Calculated properties

* Pt8Be (I4/mmm): r²SCAN energy of formation -0.14 eV/atom
* Sc4GaAlN6 (Amm2), on the lattice of Sc4InAlN6: r2SCAN+rVV10 computed smallest direct gap 1.107 eV
* AlSnS2 (P3m1): r2SCAN+rVV10 computed band gap 0.00 eV
* HgGeS3 (P-1): r2SCAN+rVV10 field gradient Vzz (Ge) 5.32 ×10²¹ V/m², field gradient's asymmetry (Ge) 0.45, quadrupole coupling size (Ge) 25.2 MHz, highest NQR line (Ge) 4.14 MHz
* LiTlHPO3 (C2): r2SCAN+rVV10 field gradient Vzz (Li) -0.025 ×10²¹ V/m², field gradient's asymmetry (Li) 0.94, quadrupole coupling size (Li) 0.024 MHz, highest NQR line (Li) 0.014 MHz, field gradient Vzz (Tl) -6.71 ×10²¹ V/m², field gradient's asymmetry (Tl) 0.60
* KZrVF7 (Pnna): r2SCAN+U and HSE06 strongest infrared line 482 cm-1, strongest infrared line's intensity 682 km/mol, total infrared intensity 2875 km/mol, highest polar longitudinal frequency 608 cm-1
* PbCdTeO6 (P-31c): r²SCAN mean Bader basin volume (Pb) 14.0 Å³, mean Bader basin volume (Cd) 15.0 Å³, mean Bader basin volume (Te) 8.6 Å³, mean Bader basin volume (O) 13.8 Å³
* C14H17N3O5 (P-1): HSE computed band gap 3.85 eV
* Zr4IrCu (P4/mmm): r²SCAN colour CIELAB (L*) 81, colour CIELAB (a*) 0.00, colour CIELAB (b*) 1, colour CIELAB (C*) 1
* ordered Si0.5Ge0.25Sn0.25 (P3m1), (10-10)-plane biaxial strain: -3%: HSE density of states within about 0.2 eV of the Fermi level 0.066 states/eV per atom
* FeCoPd4 (P4/mmm): r²SCAN interband ε2 (3 eV) 13, interband ε2 (5 eV) 5.2
* ZnVF6 (P-1): r2SCAN+U quadrupole coupling size (V) 13.8 MHz, highest NQR line (V) 2.95 MHz
* monolayer ZrS3 on RuO2(110): r2SCAN+rVV10 unrelaxed work of separation 0.350 J/m², spacing 2.43 Å, work function of the contact 5.441 eV, change of vacuum level on adding the sheet -0.029 eV
* CaY2Co (C2/m): r²SCAN states at the Fermi level 0.76 per eV per atom
* K2Au2TiSe4 (C222), at the lattice parameters of K2Ag2TiSe4: GGA-PBEsol mean electron mass 0.35 m_e
* PtNi2In (I-4m2): r2SCAN+rVV10 density of states within about 0.2 eV of the Fermi level 1.262 states/eV per atom, mean Fermi velocity 2.387 10⁵ m/s
* M-fergusonite LuNbO4, Er on the Lu site, 1 out of 4: MACE-MPA-0 (machine-learned potential) substitution energy 0.02 eV
* MoSeS (P-3m1), H in an interstitial position, in the growth limit that most favours this defect: r2SCAN+rVV10 with HSE06 band edges (remark: further charges may be stable) formation energy with Fermi level at valence band top (charge +1) 1.21 eV, formation energy with Fermi level at valence band top (charge -1) 3.39 eV
* Cs5As2Br12 (R-3m): r2SCAN+rVV10 rms displacement at 298 K (Cs, c) 0.179 Å, rms displacement at 298 K (Cs, perpendicular to c) 0.191 Å, rms displacement at 298 K (As, c) 0.150 Å, rms displacement at 298 K (As, perpendicular to c) 0.143 Å, rms displacement at 298 K (Br, c) 0.176 Å, rms displacement at 298 K (Br, perpendicular to c) 0.169 Å
* SrCu2Zn (R-3m): SevenNet-l3i5 (machine-learned potential) elastic constant C44 9.69 GPa, Poisson's ratio (Hill average) 0.319, longitudinal speed of sound in a polycrystal 3.561 km/s, transverse speed of sound in a polycrystal 1.836 km/s, elastic Debye temperature 221.1 K
* ordered Mg0.25Hg0.75S0.75Se0.25 (R3m): r²SCAN energy of formation -0.58 eV/atom
* Cs5AuP2 (P63/mmc): r2SCAN+rVV10 distance to the next valence band 0.06 eV
* Sc2CoSiGe (C2/m): SevenNet-l3i5 (machine-learned potential) volume 16.6 Å³/atom
* ordered Ba1.5Sr0.5SnO3 (P-3m1): r²SCAN distance to the next valence band 0.86 eV
* ordered Zr0.75Ti0.25O2 (I-42m): r²SCAN electron Frohlich coupling 4.64, electron polaron binding 346 meV, hole Frohlich coupling 3.31, hole polaron binding 240 meV, hole polaron mass 4.0 m_e, mean longitudinal polar phonon 69 meV
* Fe8N (I4/mmm), neutral missing Fe atom, Fe-rich environment, lattice site 8h, frac. coords 0.24 0.24 0: r²SCAN unrelaxed formation energy 2.19 eV, change of net moment -2.1 μB
* V2GaN (R-3m): r²SCAN colour CIELAB (L*) 77, colour CIELAB (a*) 5, colour CIELAB (b*) 2, colour CIELAB (C*) 6
* Ag3NbSe2S2 (Cmm2), antisite Nb on the Ag sublattice, crystallographic site 2a located at 0, 0, 0: r2SCAN+rVV10 with HSE06 band edges (remark: further charges may be stable) transition level above valence band (+1/0) 0.78 eV, transition level below conduction band (+1/0) 1.50 eV, transition level above valence band (0/-1) 1.95 eV, transition level below conduction band (0/-1) 0.33 eV
* GdCoC (P42/mmc): r²SCAN field gradient Vzz (Gd) -12.3 ×10²¹ V/m², field gradient's asymmetry (Gd) 0.00, quadrupole coupling size (Gd) 379 MHz, highest NQR line (Gd) 189 MHz, field gradient Vzz (Co) -8.47 ×10²¹ V/m², field gradient's asymmetry (Co) 0.17
* α-BiNbO4, Ni in an interstitial position: r2SCAN, against HSE06's band edges defect's donor level, below the conduction-band bottom 0.88 eV, defect's acceptor level, above the valence-band top 3.63 eV, defect's deepest level, from the nearer band edge 1.77 eV
* ordered Nb3Ga0.5Al0.5 (Pm-3): r²SCAN mean Bader charge (Nb) 0.17 e, mean Bader charge (Ga) -0.96 e, mean Bader charge (Al) -0.08 e
* SnSO4 (P-1), holes: HSE06 + spin-orbit coupling Seebeck coefficient at 900 K (doping 1e+18 per cm³) 648 μV/K, Seebeck coefficient at 900 K (doping 1e+19 per cm³) 450 μV/K, Seebeck coefficient at 900 K (doping 1e+20 per cm³) 256 μV/K, Seebeck coefficient at 900 K (doping 1e+21 per cm³) 94 μV/K